Calculated properties

MnCo3Ga4 [P4/mmm], (001) surface, ending in half a plane of Mn over Ga / DFT-r2SCAN / tensile surface stress averaged over directions: 1.6 N/m
K2PuAs2O6 [C2/m, monoclinic] / r2SCAN shifted to the HSE06 gap / refractive index at 589 nm (at 4° from c): 1.73 / refractive index at 589 nm (along b): 1.90 / refractive index at 589 nm (nearly perpendicular to the bc plane): 1.91
AgGaTeS [I212121, orthorhombic], (011) facet, outermost layer Ag, subsurface Te, from the bulk band edges / r2SCAN+rVV10 / surface ionization energy: 5.33 eV
Hf2Zr2Al3 [P6/mmm, hexagonal], +2% biaxial strain in the (0001) plane / N12 / density of states within about 0.2 eV of the Fermi level: 0.476 states/eV per atom / energy relative to the unstrained cell: 11.43 meV/atom / mean in-plane stress, positive in tension: 4.903 GPa
Rb2KZnF6 [I4/m, tetragonal] / DFT-HSE06 / sizes of the largest moments within atomic spheres (Zn): 0.32 μB / sizes of the largest moments within atomic spheres (F): 0.17 μB
rutile SnO2, N_{O}-In_{Sn} / DFT-r2SCAN (remark: In_Sn–N_O(+4) may not be converged) / transition level above valence band (+4/+3): 0.26 eV
InAs/Cd0.375Mg0.625Se on GaAs0.1875Sb0.8125(110) / HSE06+SOC / hole barrier from the first layer into the second: 1.431 eV / calculated first layer's gap: 0.340 eV / calculated second layer's gap: 2.553 eV
Na2MgCd3Al2Te8 [P1, triclinic] / DFT-HSE06 / calculated band gap: 2.24 eV
HfTaV2Ge2 [P4mm] / DFT-r2SCAN (remark: metallic, and in good metals electrons carry most of the heat) / electronic thermal conductivity by Wiedemann Franz at 300 K: 29 W/(m K) / bulk over shear modulus: 2.37 / longitudinal sound speed: 4.98 km/s / transverse sound speed: 2.59 km/s / mean sound speed: 2.90 km/s / Debye temperature: 344 K / minimum lattice thermal conductivity: 0.90 W/(m K)
Pd4GaAs [Pnma, orthorhombic] / DFT-r2SCAN / field gradient Vzz (Ga): 6.08 ×10²¹ V/m² / field gradient's asymmetry (Ga): 0.34 / quadrupole coupling size (Ga): 25.1 MHz / highest NQR line (Ga): 12.8 MHz / field gradient Vzz (As): -4.10 ×10²¹ V/m² / field gradient's asymmetry (As): 0.07
Cd5Te4Se [P3m1, trigonal], at 300 K / r2SCAN+rVV10 / lattice thermal conductivity within one 100 nm grain (a): 1.9 W/(m K) / lattice thermal conductivity within one 100 nm grain (b): 1.9 W/(m K) / lattice thermal conductivity within one 100 nm grain (c): 1.3 W/(m K)
PdAu2InSb [P3m1, trigonal], on the lattice of PdNi2InSb / DFT-HSE06 / lowest optical phonon at the zone centre (negative if imaginary): 100.1 cm⁻¹
Zn4Se3Te [Cm] / PBEsol+D3 / lowest optical phonon at the zone centre (negative if imaginary): 36.25 cm⁻¹
Fr2(OH)Cl [P21/m] / r2SCAN+rVV10 / electron density of states mass: 0.33 m_e / effective density of conduction states at 300 K: 4.7e+18 per cm³ / distance to the next conduction band: 0.93 eV / hole mass: 4.9 m_e / hole density of states mass: 11 m_e / effective density of valence states at 300 K: 8.8e+20 per cm³
TlAsClF3 [P-1, triclinic] / DFT-r2SCAN / electrons per atom (filled shells, Tl 6s): 2.0 / band centre from the valence band top (filled shells, Tl 6s): -2.45 eV / electrons per atom (filled shells, Tl 6p): 0.5 / band centre from the valence band top (filled shells, Tl 6p): -2.23 eV / electrons per atom (filled shells, As 4s): 1.5 / band centre from the valence band top (filled shells, As 4s): -7.46 eV
CeHf2MoO8 [Cmmm] / DFT-HSE06 / calculated least direct gap: 1.75 eV